crystal & space group & system & method & remark & result \\
\hline
InB$_{4}$N$_{2}$Sb$_{3}$ & No. 160 & - & BEEF-vdW & - & density of states within about 0.2 eV of the Fermi level 0.170 states/eV per atom \\
MoB$_{4}$ & No. 194 & - & DFT (LDA) & - & density of states within about 0.2 eV of the Fermi level 0.129 states/eV per atom \\
Hf$_{4}$InGa & No. 12 & - & BLYP & doubtful: the average over energy may be far from the value at the Fermi level itself, and can even change the other way & density of states within about 0.2 eV of the Fermi level 0.611 states/eV per atom \\
MgYPt2 & - & (110) film, about 7 Å thick, with In for the outermost Mg & DFT-PBEsol & - & density of states within about 0.2 eV of the Fermi level 0.357 states/eV per atom \\
rhombohedral MoB$_{2}$ & - & under an applied pressure of 5 GPa & DFT (r2SCAN) & - & density of states within about 0.2 eV of the Fermi level 0.293 states/eV per atom \\
Hf$_{2}$ZrSeTe$_{5}$ & No. 156 & under an applied pressure of 6 GPa & r²SCAN+D3(BJ) & - & density of states within about 0.2 eV of the Fermi level 0.244 states/eV per atom \\
rock-salt VC & - & sheared by +3.38% between the [110] and [001] axes & rVV10 & - & density of states within about 0.2 eV of the Fermi level 0.595 states/eV per atom; mean Fermi velocity 4.457 10⁵ m/s; energy relative to the unstrained cell 5.906 meV/atom; shear stress 6.167 GPa \\
Zr$_{3}$Ti$_{3}$GeSi$_{2}$ & No. 189 & - & hybrid DFT (HSE06) & - & density of states within about 0.2 eV of the Fermi level 0.439 states/eV per atom \\
Ba$_{2}$AuIn$_{3}$ & No. 8 & under an applied pressure of 4 GPa & r²SCAN+SOC & - & density of states within about 0.2 eV of the Fermi level 0.676 states/eV per atom \\
Ta$_{2}$IrCo$_{3}$Ni$_{2}$ & No. 65 & - & DFT-PBEsol & - & density of states within about 0.2 eV of the Fermi level 0.640 states/eV per atom; spin polarisation near the Fermi level -43.17 %; shear modulus (Hill average) 141.8 GPa; Young's modulus (Hill average) 362.4 GPa; largest spin moment on one atom 0.441 μB; Poisson's ratio (Hill average) 0.278 \\
Sc$_{2}$Au$_{2}$Zn$_{3}$ & - & (100) thin film, roughly 9 angstroms thick, using the ordered phase's crystallographic axes, outermost gold atoms replaced by copper & vdW-DF-C09 & - & density of states within about 0.2 eV of the Fermi level 0.723 states/eV per atom \\
Zr$_{2}$Co$_{2}$Sn & No. 65 & - & AM05 & - & density of states within about 0.2 eV of the Fermi level 0.888 states/eV per atom \\